[LDA] BiIn2Ni2Sb (P-4m2, #115): volume of the unit cell (Z = 1) = 119.2 Å³
[rigid-ion Morse (force field)] Ca2O3Sr (P-3m1, #164): volume of the unit cell = 87.86 Å³, number of atoms in the cell = 6, volume per atom = 14.64 Å³
[r2SCAN] FIr2O3 (R-3m, #166): volume of the unit cell (hexagonal axes, Z = 6) = 444.6 Å³
[PBEsol] Al2CuTi3 (P2/m, #10): volume of the unit cell (12 atoms) = 180.6 Å³
[LAK] NiPdPt2Si4 (Pm, #6): volume of the unit cell = 116.7 Å³, number of atoms in the cell = 8, volume per atom = 14.59 Å³
[MACE-MPA-0 (machine-learned potential)] BaO6PbSn2 (Pm, #6): volume of the unit cell = 144.9 Å³, number of atoms in the cell = 10, volume per atom = 14.49 Å³
[BEEF-vdW] AuCuInZr (F-43m, #216): volume of the unit cell (Z = 4) = 299.7 Å³, volume per atom = 18.73 Å³
[r²SCAN+SOC] GeNi (Pmmn, #59): volume of the unit cell = 51.77 Å³, number of formula units Z = 2, volume per atom = 12.94 Å³
[PET-OMat-S (machine-learned potential)] Al5As3PSb (R3m, #160): volume of the unit cell (hexagonal axes) = 726.2 Å³, number of atoms in the cell = 30
[SevenNet-l3i5+D3(BJ) (machine-learned potential)] I7Nb3Te (P3m1, #156): volume of the unit cell (11 atoms) = 340.7 Å³
[PBEsol] Sn7STe6 (R-3m): volume of the unit cell (hexagonal axes) = 1255 Å³, number of atoms in the cell = 42
[PBE] HfO6Pb2Zr (P4/mmm, #123): volume of the unit cell (10 atoms) = 145.3 Å³
[PBE] rock-salt LaSb (Fm-3m): volume of the unit cell (8 atoms) = 280.8 Å³
[LDA] alpha-Zr (P63/mmc): volume of the unit cell = 43.40 Å³, number of atoms in the cell = 2
[MACE-MPA-0 (machine-learned potential)] CHf2N2Ti (I4/mmm, #139): volume of the unit cell (Z = 2) = 134.9 Å³, volume per atom = 11.24 Å³
[LDA] AgAlCuSc (F-43m, #216): volume of the unit cell = 246.6 Å³, number of formula units Z = 4, volume per atom = 15.41 Å³
[PBEsol] Al3Ru4Ti (Fmmm, #69) (remark: doubtful: it relaxed to a cell whose proportions differ from the given one's by over 8%): volume of the unit cell (Z = 4) = 430.7 Å³
[PET-MAD-S 1.6+D3(BJ) (machine-learned potential)] AlGaSe3 (Cm, #8): volume of the unit cell = 443.2 Å³, number of atoms in the cell = 20, volume per atom = 22.16 Å³
[SG4] BaCa2Zn11 (Immm, #71): volume of the unit cell (Z = 2) = 519.0 Å³, volume per atom = 18.53 Å³
[PBEsol] L10 CuNi: volume of the unit cell (2 atoms) = 21.59 Å³
[r²SCAN+rVV10] Mg3Cd3Zn2S8 (R3m): volume of the unit cell (hexagonal axes, 48 atoms) = 1084 Å³
[r2SCAN] H4KPd (P4/mmm, #123): volume of the unit cell = 65.76 Å³, number of atoms in the cell = 6
[PBE] diamond-cubic Ge (Fd-3m): volume of the unit cell = 191.4 Å³, number of atoms in the cell = 8
[r2SCAN] BaBiSe3 (Imma): volume of the unit cell = 643.0 Å³, number of formula units Z = 4, volume per atom = 32.15 Å³
[r2SCAN] BeZn2Te2Se (Cm): volume of the unit cell (24 atoms) = 592.1 Å³
[r2SCAN] CsF3 (R-3m, #166): volume of the unit cell (hexagonal axes, 12 atoms) = 231.2 Å³
[PET-MAD-S 1.6 (machine-learned potential)] Sc2GeS4 (C2/m): volume of the unit cell = 301.7 Å³, number of atoms in the cell = 14
[HSE06] Cu8Sn (I4/mmm, #139): volume of the unit cell = 235.6 Å³, number of formula units Z = 2
[r²SCAN+rVV10] Dy2ErRb3S6 (C2/m, #12): volume of the unit cell (Z = 2) = 639.8 Å³, volume per atom = 26.66 Å³
[SevenNet-0 (machine-learned potential)] AgF2Li (Pmma, #51) (remark: doubtful: it relaxed to a cell whose proportions differ from the given one's by over 8%): volume of the unit cell (Z = 2) = 108.8 Å³, volume per atom = 13.60 Å³
[r2SCAN] orthorhombic antiperovskite Ca3NP: volume of the unit cell = 417.0 Å³, number of formula units Z = 4
[r²SCAN+D3(BJ)-ATM] FrScSe2 (R-3m, #166): volume of the unit cell (hexagonal axes, 12 atoms) = 355.7 Å³